First-principles data

| compound | symmetry | case | method | remark | result |
|---|---|---|---|---|---|
| Fr₂AgGaF₆ | Fm3̄m, #225 | - | PBEsol | - | lowest optical phonon at the zone centre (negative if imaginary) 58.23 cm⁻¹; mean electronic relative permittivity 2.877; long-wavelength refractive index (mean over directions) 1.696; birefringence (extraordinary less ordinary index) 0.000 |
| cubic antiperovskite Ca₃GeO | - | - | r²SCAN | - | lowest optical phonon at the zone centre (negative if imaginary) 111.1 cm⁻¹ |
| inverse Heusler Fe₂CoSi | - | (001) biaxial strain, ε∥ = +1.5%, ε⊥ = 0 | HSE06 | doubtful: the run may have ended in a false, metastable or unconverged electronic or spin state | lowest optical phonon at the zone centre (negative if imaginary) -509.5 cm⁻¹ |
| Nb₃Ni₄ | I4/mmm, #139 | - | MACE-MPA-0 (machine-learned potential) | - | lowest optical phonon at the zone centre (negative if imaginary) 88.46 cm⁻¹ |
| MgPt2Ga | I4/mmm | - | HSE06 | - | lowest optical phonon at the zone centre (negative if imaginary) 63.78 cm⁻¹ |
| IrRhCu₂ | P4mm, #99 | - | PET-OMat-S (machine-learned potential) | - | lowest optical phonon at the zone centre (negative if imaginary) 112.1 cm⁻¹ |
| TaNb₂Si₂ | P4/mbm, #127 | - | PBEsol | - | lowest optical phonon at the zone centre (negative if imaginary) 90.78 cm⁻¹ |
| NiAu₂Si | I4̄m2, #119 | - | PBEsol | - | lowest optical phonon at the zone centre (negative if imaginary) -114.8 cm⁻¹ |
| SnSi₃ | P3̄m1, #164 | external pressure of 3 GPa | PBEsol | - | lowest optical phonon at the zone centre (negative if imaginary) 45.52 cm⁻¹; mean lattice thermal conductivity at 300 K 33.38 W/(m K); lattice thermal conductivity across the c axis at 300 K 39.20 W/(m K); lattice thermal conductivity along the c axis at 300 K 21.73 W/(m K); mean lattice thermal conductivity at 300 K with a single isotope of each element 36.22 W/(m K) |
| MnCo₂In₃ | P4/mmm, #123 | - | PBEsol | - | lowest optical phonon at the zone centre (negative if imaginary) 88.18 cm⁻¹ |
| half-Heusler TiPtGe | F4̄3m, #216 | external pressure of 3 GPa | PBEsol | - | lowest optical phonon at the zone centre (negative if imaginary) 205.4 cm⁻¹; mean lattice thermal conductivity at 300 K 30.79 W/(m K); mean lattice thermal conductivity at 300 K with a single isotope of each element 31.72 W/(m K) |
| thortveitite-type Sc₂Ge₂O₇ | - | (100) plane strained biaxially by +1.5% | r²SCAN | - | lowest optical phonon at the zone centre (negative if imaginary) -25.48 cm⁻¹ |